Computed values

1. Ba$_{2}$AgSbO$_{6}$ [I4/m]: SevenNet-l3i5 (machine-learned potential) unit cell volume (20 atoms) 307.6 Å³
2. AgMg$_{2}$GaS$_{4}$ [I$\bar{4}$2m]: DFT-r2SCAN unit cell volume (Z = 2) 353.7 Å³
3. LiAgSnCl$_{6}$ [P$\bar{3}$1c]: DFT-r2SCAN unit cell volume 423.4 Å³, number of formula units Z 2
4. TiO [P-62m]: DFT-HSE06 unit cell volume (6 atoms) 60.57 Å³
5. SrGaGe [Imm2]: DFT-r2SCAN unit cell volume 298.3 Å³, number of atoms in the cell 12, volume per atom 24.86 Å³
6. Be4Si2O7(OH)2 [Cmc21]: HSE06+D3 unit cell volume 587.5 Å³, number of atoms in the cell 68, volume per atom 8.640 Å³
7. TaAs [I4$_{1}$md]: optB88-vdW unit cell volume 142.4 Å³, number of formula units Z 4, volume per atom 17.80 Å³
8. Mg$_{2}$Al$_{3}$GaS$_{4}$Se$_{4}$ [P1]: DFT-r2SCAN unit cell volume 334.5 Å³, number of atoms in the cell 14
9. La$_{3}$Ag [P6$_{3}$/mmc]: DFT-PBEsol unit cell volume 230.6 Å³, number of atoms in the cell 8
10. RuW$_{2}$MoC$_{4}$ [Pmm2]: DFT-r2SCAN unit cell volume 81.75 Å³, number of formula units Z 1
11. B$_{2}$AsP [P$\bar{4}$m2]: DFT-r2SCAN unit cell volume 50.56 Å³, number of formula units Z 1
12. LaYH$_{2}$O$_{4}$ [Pm]: DFT-PBE unit cell volume 99.54 Å³, number of formula units Z 1
13. antiperovskite Ca3SnO [Pm-3m]: MACE-MPA-0 (machine-learned potential) unit cell volume (5 atoms) 115.5 Å³
14. MgSc$_{2}$O$_{4}$ [Cmc2$_{1}$]: DFT-r2SCAN unit cell volume 294.8 Å³, number of atoms in the cell 28
15. Ti3VSi3Ge [Pm]: DFT-PBE unit cell volume (Z = 1) 118.7 Å³
16. VIrSi [Pnma]: DFT-PBE unit cell volume (12 atoms) 166.8 Å³
17. YNi$_{2}$Ge$_{2}$ [I4/mmm]: vdW-DF-cx unit cell volume 158.9 Å³, number of formula units Z 2, volume per atom 15.89 Å³
18. MgHg$_{2}$O$_{3}$ [Cmc2$_{1}$]: DFT-PBEsol unit cell volume 370.1 Å³, number of atoms in the cell 24
19. BaSrTi2O6 [Fm-3m]: DFT-PBEsol unit cell volume 494.8 Å³, number of atoms in the cell 40
20. InGa$_{2}$N$_{2}$As [Cm]: PET-MAD-S 1.6 (machine-learned potential) unit cell volume (12 atoms) 191.2 Å³, volume per atom 15.93 Å³
21. pyrite-type RuS2 [Pa-3]: DFT-r2SCAN unit cell volume (12 atoms) 178.7 Å³
22. Na$_{2}$Pb(SeO$_{4}$)$_{2}$ [R$\bar{3}$m]: DFT-r2SCAN unit cell volume (hexagonal axes, Z = 3) 532.7 Å³
23. EuAgBi [P63mc]: mBEEF unit cell volume (6 atoms) 166.6 Å³
24. HInO$_{2}$ [R3m]: DFT-PBEsol unit cell volume (hexagonal axes) 130.0 Å³, number of formula units Z 3